Calculated properties

We ran MACE-MPA-0 (machine-learned potential) on Nb2TiGeC4 (No. 156) and found that its volume is 13 A^3/atom. When PtCr2O8 (No. 12) is calculated with r2SCAN+rVV10, the B/G ratio is 1.52, the compressional wave velocity is 3.71 km/s, the speed of sound (transverse waves) is 2.20 km/s, the average sound velocity is 2.44 km/s, the Debye temperature is 312 K and the amorphous limit of the lattice thermal conductivity is 0.84 W/(m K). We ran r2SCAN on Y4ZnS3 (I4/mmm) and found that its electron-phonon coupling parameter λep is 0.18, its Σλ_ν/λ for the three lowest phonon branches (ν = 1–3) is 14 %, its superconducting Tc is 0.00 K, its Tc (anisotropic) is 0.00 K, its γ (with electron-phonon mass enhancement) is 6.6 mJ/(K² mol of formula units) and its total density of states at EF (spin up + spin down) is 0.29 per eV per atom. We ran r2SCAN+SOC on electrons as charge carriers in Sr3Y(BO3)3 (No. 148) and found that its highest power factor normalised by the relaxation time at 300 K is 3.0 ×10¹⁰ W/(m K² s), its highest power factor normalised by the relaxation time at 600 K is 7.8 ×10¹⁰ W/(m K² s) and its highest power factor normalised by the relaxation time at 900 K is 12 ×10¹⁰ W/(m K² s). When La2ZrS5 (No. 62) is calculated with r2SCAN, the electron mass parallel to the b-axis is 0.72 m₀, the electron effective mass me* along the c direction is 0.84 m₀ and the electron effective mass along the a axis is 1.1 m₀. When La3MnInS7 (No. 173) (temperature: 300 K) is calculated with r2SCAN, the frequency at which the normalised accumulated lattice thermal conductivity reaches 50% is 32 cm⁻¹ and the frequency at which the normalised accumulated lattice thermal conductivity reaches 90% is 72 cm⁻¹. We ran r2SCAN on perovskite-type PrRh3B and found that its imaginary dielectric function ε2 (interband only) at 0.5 eV is 17, its imaginary dielectric function ε2 (interband only) at 0.75 eV is 15, its imaginary dielectric function ε2 (interband only) at 1 eV is 10, its imaginary dielectric function ε2 (interband only) at 1.25 eV is 14, its imaginary dielectric function ε2 (interband only) at 1.5 eV is 18 and its imaginary dielectric function ε2 (interband only) at 2 eV is 26. When CoPtTe4 (No. 10) is calculated with r2SCAN+rVV10, the mean interband ε″ (800–2500 nm) is 25.